Simulation summary

[HSE] Fe3Cr2Sn(PO4)6 (space group P1): largest absolute integrated magnetization in any Fe atomic sphere = 4.03 Bohr magnetons, largest absolute integrated magnetization in any Cr atomic sphere = 3.19 Bohr magnetons
[HSE] Mg₃₀CrTiO₃₂ (space group P4/mmm, No. 123): largest absolute integrated magnetization in any Cr atomic sphere = 3.17 Bohr magnetons, largest absolute integrated magnetization in any Ti atomic sphere = 1.33 Bohr magnetons
[HSE] FeTa2F12 (space group P-1): largest absolute integrated magnetization in any Fe atomic sphere = 3.47 Bohr magnetons
[HSE] SrMn(PO₄)₂ (space group C2/m, No. 12): largest absolute integrated magnetization in any Mn atomic sphere = 2.56 Bohr magnetons
[HSE] BaSr₇MnFe₇O₂₄ (space group R3m, No. 160): largest absolute integrated magnetization in any Fe atomic sphere = 3.63 Bohr magnetons, largest absolute integrated magnetization in any Mn atomic sphere = 2.88 Bohr magnetons
[HSE] RbYbS₂ (space group R-3m, No. 166): largest absolute integrated magnetization in any Yb atomic sphere = 0.97 Bohr magnetons
[HSE] K₂YbHgF₆ (space group C2, No. 5): largest absolute integrated magnetization in any Yb atomic sphere = 0.98 Bohr magnetons, largest absolute integrated magnetization in any Hg atomic sphere = 0.28 Bohr magnetons
[HSE] CrTiCl₆ (space group C2/c, No. 15): largest absolute integrated magnetization in any Cr atomic sphere = 2.77 Bohr magnetons, largest absolute integrated magnetization in any Ti atomic sphere = 0.82 Bohr magnetons
[HSE] Sr₃FeSbO₇ (space group I4mm, No. 107): largest absolute integrated magnetization in any Fe atomic sphere = 3.91 Bohr magnetons, largest absolute integrated magnetization in any O atomic sphere = 0.15 Bohr magnetons
[HSE] CoBrF₂ (space group C2/m, No. 12): largest absolute integrated magnetization in any Co atomic sphere = 2.65 Bohr magnetons
[HSE] LiCuNiF₆ (space group P4₂nm, No. 102): largest absolute integrated magnetization in any Ni atomic sphere = 1.71 Bohr magnetons, largest absolute integrated magnetization in any Cu atomic sphere = 1.28 Bohr magnetons
[HSE] Zn₂Mn₉O₁₃ (space group P-1, No. 2): largest absolute integrated magnetization in any Mn atomic sphere = 4.07 Bohr magnetons
[HSE] Cs₃AcF₇ (space group Cm, No. 8): largest absolute integrated magnetization in any F atomic sphere = 0.55 Bohr magnetons
[HSE] Hg₂InF₈ (space group C2/m, No. 12): largest absolute integrated magnetization in any F atomic sphere = 0.25 Bohr magnetons, largest absolute integrated magnetization in any Hg atomic sphere = 0.17 Bohr magnetons
[HSE] Ca₅FeO₆ (space group C2/m, No. 12): largest absolute integrated magnetization in any Fe atomic sphere = 3.51 Bohr magnetons
[HSE] CeNiNpO₆ (space group P-31c, No. 163): largest absolute integrated magnetization in any Ni atomic sphere = 1.70 Bohr magnetons, largest absolute integrated magnetization in any Np atomic sphere = 1.05 Bohr magnetons
[HSE] BiMnO(AsO₄) (space group P-1, No. 2): largest absolute integrated magnetization in any Mn atomic sphere = 4.23 Bohr magnetons
[HSE] Cs₃WF₇ (space group P4/mbm, No. 127): largest absolute integrated magnetization in any W atomic sphere = 0.92 Bohr magnetons
[HSE] Tl₃WI₂Br₆ (space group P-1, No. 2): largest absolute integrated magnetization in any W atomic sphere = 1.27 Bohr magnetons, largest absolute integrated magnetization in any I atomic sphere = 0.18 Bohr magnetons, largest absolute integrated magnetization in any Tl atomic sphere = 0.16 Bohr magnetons
[HSE] ordered VI₀.₅Br₁.₅ (space group C2/m, No. 12): largest absolute integrated magnetization in any V atomic sphere = 2.58 Bohr magnetons
[HSE] Fe₂CrBr₈ (space group Cm, No. 8): largest absolute integrated magnetization in any Fe atomic sphere = 3.88 Bohr magnetons, largest absolute integrated magnetization in any Cr atomic sphere = 2.94 Bohr magnetons, largest absolute integrated magnetization in any Br atomic sphere = 0.20 Bohr magnetons
[HSE] NaPtIrO₆ (space group P-31c, No. 163): largest absolute integrated magnetization in any Ir atomic sphere = 0.67 Bohr magnetons, largest absolute integrated magnetization in any O atomic sphere = 0.24 Bohr magnetons
[HSE] LiMgMoCl6 (space group P-31c): largest absolute integrated magnetization in any Mo atomic sphere = 2.12 Bohr magnetons
[HSE] NaCrW₂O₈ (space group P2/c, No. 13): largest absolute integrated magnetization in any Cr atomic sphere = 2.44 Bohr magnetons
[HSE] CuRh3O6 (space group Cmmm): largest absolute integrated magnetization in any Cu atomic sphere = 0.73 Bohr magnetons, largest absolute integrated magnetization in any Rh atomic sphere = 0.27 Bohr magnetons
[HSE] BaNi₃FeO₈ (space group C2/m, No. 12): largest absolute integrated magnetization in any Fe atomic sphere = 4.03 Bohr magnetons, largest absolute integrated magnetization in any Ni atomic sphere = 0.88 Bohr magnetons, largest absolute integrated magnetization in any O atomic sphere = 0.13 Bohr magnetons
[HSE] Ba2LuFeO6 (space group Fm-3m): largest absolute integrated magnetization in any Fe atomic sphere = 2.77 Bohr magnetons
[HSE] SrLa2Fe2O7 (space group I4/mmm): largest absolute integrated magnetization in any Fe atomic sphere = 3.89 Bohr magnetons
[HSE] Cu₃Cr₄(PO₄)₆ (space group P-1, No. 2): largest absolute integrated magnetization in any Cr atomic sphere = 2.38 Bohr magnetons, largest absolute integrated magnetization in any Cu atomic sphere = 0.81 Bohr magnetons
[HSE] IrF₄ (space group P2₁2₁2₁, No. 19): largest absolute integrated magnetization in any Ir atomic sphere = 0.48 Bohr magnetons
[HSE] Ba2Mn(PO4)2 (space group P21/c): largest absolute integrated magnetization in any Mn atomic sphere = 4.24 Bohr magnetons
[HSE] KNaVO₃ (space group C2/c, No. 15): largest absolute integrated magnetization in any V atomic sphere = 0.73 Bohr magnetons